| Crystal | Symmetry | Theory | Net moment [μB per formula unit] |
|---|---|---|---|
| Au2Pd5Y | P4/mmm | r2SCAN meta-GGA | 0.00 |
| CuAuF4 | P-1 | r2SCAN meta-GGA | 0.00 |